AgAsTeO6 [P-31c, no. 163], holes by r²SCAN + SOC (remark: The undoped crystal's own electrons and holes change the coefficient by 10 μV/K or more up to 10¹⁸ per cm³ at 600 K and up to 10¹⁹ at 900 K, and the second set's often at heavier doping and lower temperature too. Those values, of which some even have their sign reversed, hang on the gap, and on giving electrons and holes the same relaxation time. r2SCAN usually makes a gap too narrow. HSE06 gives these bands a gap of 2.06 eV) => maximum PF/τ at room temperature 46 ×10¹⁰ W/(m K² s), maximum PF/τ at 600 K 57 ×10¹⁰ W/(m K² s), maximum PF/τ at 900 K 55 ×10¹⁰ W/(m K² s)
lanthanum yttrium oxide (LaYO3) [Ibca, no. 73], holes by r²SCAN + SOC (remark: The holes are so heavy that they may hop rather than move in bands, which the calculation assumes) => maximum PF/τ at room temperature 6.8 ×10¹⁰ W/(m K² s), maximum PF/τ at 600 K 9.0 ×10¹⁰ W/(m K² s), maximum PF/τ at 900 K 10 ×10¹⁰ W/(m K² s)
Ba3Y2WO9 [P-3m1, no. 164], CB electrons by r²SCAN + SOC => maximum PF/τ at room temperature 24 ×10¹⁰ W/(m K² s), maximum PF/τ at 600 K 36 ×10¹⁰ W/(m K² s), maximum PF/τ at 900 K 39 ×10¹⁰ W/(m K² s)
Sb4Te3 [R-3m, no. 166], holes by HSE06 + SOC => maximum PF/τ at room temperature 13 ×10¹⁰ W/(m K² s), maximum PF/τ at 600 K 31 ×10¹⁰ W/(m K² s), maximum PF/τ at 900 K 35 ×10¹⁰ W/(m K² s)